{"compound": "AlPtNiTi", "space_group": "No. 216", "method": "DFT (PBEsol)", "N(E) within ~0.2 eV of EF [states/eV per atom]": 0.839, "⟨vF⟩ [10⁵ m/s]": 2.950}
{"compound": "AuPbAs", "space_group": "P3m1", "system": "on the lattice of AuSbAs", "method": "DFT (r2SCAN)", "N(E) within ~0.2 eV of EF [states/eV per atom]": 0.452}
{"compound": "PdLa2As2", "space_group": "No. 194", "system": "external pressure of 1.5 GPa", "method": "hybrid DFT (HSE06)", "N(E) within ~0.2 eV of EF [states/eV per atom]": 0.114}
{"compound": "(10-10) InNiY surface", "space_group": "No. 189", "system": "thickness t = 12.7 Å", "method": "EV93", "N(E) within ~0.2 eV of EF [states/eV per atom]": 0.865}
{"compound": "Cr3N2", "space_group": "R-3c", "system": "(0001) surface, 4.7 Å film", "method": "vdW-DF-C09", "N(E) within ~0.2 eV of EF [states/eV per atom]": 0.752}
{"compound": "Ni3Rh", "space_group": "No. 139", "method": "DFT (r2SCAN)", "N(E) within ~0.2 eV of EF [states/eV per atom]": 1.043, "⟨vF⟩ [10⁵ m/s]": 3.042, "spin polarisation near the Fermi level [%]": -66.13, "largest local magnetic moment (spin contribution) [Bohr magnetons]": 0.876}
{"compound": "(001) In3Se2S2 surface", "space_group": "No. 12", "system": "thickness t = 13.3 Å", "method": "r2SCAN+SOC", "N(E) within ~0.2 eV of EF [states/eV per atom]": 0.195}
{"compound": "Ti4RuAlN2", "space_group": "P-6m2", "method": "r2SCAN+SOC", "N(E) within ~0.2 eV of EF [states/eV per atom]": 0.557}